Computed values

[r2SCAN+rVV10] Ba3Si2As4 (C2/c): maximum phonon frequency = 448 cm^-1, average phonon wavenumber = 159 cm^-1, equivalent Debye temperature for the first phonon frequency moment = 305 K, largest gap in the vibrational density of states (VDOS) = 63 cm^-1, vibrational zero-point energy = 29.6 meV per atom, specific heat at constant volume at 298 K = 0.274 J/(g K)
[r2SCAN+rVV10] C2H3O7PU (P21/c): maximum phonon frequency = 3101 cm^-1, highest zone-centre LO frequency = 3101 cm^-1, average phonon wavenumber = 773 cm^-1, equivalent Debye temperature for the first phonon frequency moment = 1483 K, largest gap in the vibrational density of states (VDOS) = 1145 cm^-1, vibrational zero-point energy = 143.8 meV per atom
[r2SCAN] HfTi2Ni3PdAs4 (Pm) (remark: may be too low, without LO-TO splitting): maximum phonon frequency = 310 cm^-1
[r2SCAN] Cu2CdGeTe2S2 (C2): maximum phonon frequency = 345 cm^-1, highest zone-centre LO frequency = 345 cm^-1, average phonon wavenumber = 156 cm^-1, equivalent Debye temperature for the first phonon frequency moment = 299 K, largest gap in the vibrational density of states (VDOS) = 28 cm^-1, vibrational zero-point energy = 29.0 meV per atom
[r2SCAN] YOF (Pnma): maximum phonon frequency = 591 cm^-1, highest zone-centre LO frequency = 591 cm^-1, average phonon wavenumber = 302 cm^-1, equivalent Debye temperature for the first phonon frequency moment = 580 K, largest gap in the vibrational density of states (VDOS) = 43 cm^-1, vibrational zero-point energy = 56.2 meV per atom
[r2SCAN] CuGaTeS (I212121): maximum phonon frequency = 321 cm^-1, highest zone-centre LO frequency = 321 cm^-1, average phonon wavenumber = 165 cm^-1, equivalent Debye temperature for the first phonon frequency moment = 317 K, largest gap in the vibrational density of states (VDOS) = 11 cm^-1, vibrational zero-point energy = 30.7 meV per atom